Task: estimate the r²SCAN result for BaLaBiCuO5 (P4mm).
Answer: magnetic moment 0.00 μ_B/atom

Task: estimate the r²SCAN result for NaPr3Ge4O13 (P-1) (remark: 4f moments left out).
Answer: magnetic moment 0.00 μ_B/atom

Q: What does r²SCAN give for Cu5MgO8 (F-43m)?
A: The magnetic moment is 0.00 μ_B/atom.

Q: What does r²SCAN+U give for Pb2V3O9 (Cc)?
A: The magnetic moment is 0.00 μ_B/atom.

Q: What does r²SCAN give for Na4In3NpS8 (R-3m)?
A: The magnetic moment is 0.25 μ_B/atom.

Task: estimate the r²SCAN result for Sr2GaGeN (P21/m).
Answer: magnetic moment 0.00 μ_B/atom

Q: What does LDA give for manganese distannide (I4/mcm)?
A: The magnetic moment is 0.61 μ_B/atom.

Task: estimate the GGA-PBEsol result for KU2Te6 (Immm) (+0.75% uniaxial strain along [001]).
Answer: magnetic moment 0.42 μ_B/atom

Q: What does r²SCAN+rVV10 give for La2Ni2Se5 (P21/m)?
A: The magnetic moment is 0.00 μ_B/atom.

Task: estimate the r²SCAN result for the (001) face of orthorhombic LuFeO3 (10.1 Å thick film).
Answer: magnetic moment 1.00 μ_B/atom

Q: What does r²SCAN+U+rVV10 give for C2H14Mn2N2O10P2 (P1)?
A: The magnetic moment is 0.00 μ_B/atom.

Task: estimate the r²SCAN result for Pt2SbTe3 (P-3m1).
Answer: magnetic moment 0.00 μ_B/atom

Task: estimate the r²SCAN+U result for Sr16Cu8O23 (P-1).
Answer: magnetic moment 0.00 μ_B/atom

Task: estimate the r²SCAN result for Dy2CuAu (Fm-3m) (+3% shear strain between [110] and [001]).
Answer: magnetic moment 2.42 μ_B/atom

Task: estimate the r²SCAN result for K2EuBe2F8 (R-3m).
Answer: magnetic moment 0.54 μ_B/atom

Task: estimate the HSEsol result for Cd2ZnGaSi2As5S (P1).
Answer: magnetic moment 0.00 μ_B/atom

Q: What does r²SCAN give for Fe4Zn5 (I4/mmm)?
A: The magnetic moment is 1.17 μ_B/atom.

Task: estimate the r²SCAN result for CoPdCu (P4/nmm).
Answer: magnetic moment 0.72 μ_B/atom

Q: What does r²SCAN give for MnFe2Pt5 (Cmmm)?
A: The magnetic moment is 0.00 μ_B/atom.

Q: What does r²SCAN+rVV10 give for MnNi2Bi (C2/m)?
A: The magnetic moment is 0.69 μ_B/atom.

Q: What does BLYP give for Ta3TiMn8Al4 (Pm-3m)?
A: The magnetic moment is 0.56 μ_B/atom.

Q: What does HSE give for LiLa2RuO6 (P21/c) (+2% [100] uniaxial strain, lateral dimensions fixed)?
A: The magnetic moment is 0.30 μ_B/atom.

Task: estimate the r²SCAN result for MoPt2Si3 (Pmc21).
Answer: magnetic moment 0.00 μ_B/atom

Task: estimate the GGA-PBEsol result for TiRhCoPb (R3m) (same cell size and shape as TiRhCoSn).
Answer: magnetic moment 0.00 μ_B/atom

Task: estimate the r²SCAN+U+rVV10 result for Tl2SnVBr6 (P21/c).
Answer: magnetic moment 0.00 μ_B/atom

Task: estimate the r²SCANh result for HgZn5Si6As12 (I-4).
Answer: magnetic moment 0.00 μ_B/atom

Task: estimate the r²SCAN result for FePd4Pt3 (Pmmn).
Answer: magnetic moment 0.70 μ_B/atom

Task: estimate the HSE06+D3 result for TlBi3In7SbS18 (Pm).
Answer: magnetic moment 0.00 μ_B/atom

Q: What does r²SCAN give for YScZr2Sb2 (I4mm)?
A: The magnetic moment is 0.11 μ_B/atom.

Q: What does r²SCAN give for Ca19In8N7 (Fm-3m)?
A: The magnetic moment is 0.02 μ_B/atom.

Task: estimate the r²SCAN result for Sc6IrP2 (P-62m).
Answer: magnetic moment 0.40 μ_B/atom

Q: What does r²SCAN+rVV10 give for Ac4As3 (I-43d)?
A: The magnetic moment is 0.25 μ_B/atom.